DFT results

crystal	symmetry	functional	result
hexagonal Ta3SnC2 (tantalum tin carbide)	P6_3/mmc	r²SCAN	volume of the unit cell (Z = 2) 168.2 Å³
cubic In4 N3 P1	P-43m	MACE-MPA-0 (machine-learned potential)	volume of the conventional unit cell 144.0 Å³; number of atoms in the cell 8; volume per atom 18.01 Å³
rhombohedral Ba4HfO6 (barium hafnium oxide)	R-3c	SevenNet-l3i5 (machine-learned potential)	cell volume V (hexagonal axes, Z = 6) 1249 Å³
orthorhombic CaOsRh2B2 (calcium osmium rhodium boride)	Cmmm	r²SCAN	unit-cell volume (Z = 4) 315.1 Å³
DyMg2Rh3	P4/mmm	r²SCAN	cell volume 98.22 Å³; number of atoms in the cell 6
HgPb	P-6m2	revTPSS	volume of the unit cell 53.34 Å³; number of formula units Z 1
CaSc2O4	Pnma	r2SCAN+rVV10	unit cell volume 325.4 Å³; number of formula units Z 4
orthorhombic Ca2Zn3Ge (calcium zinc germanide)	Pmc2_1	r²SCAN	unit-cell volume (12 atoms) 245.4 Å³; volume per atom 20.45 Å³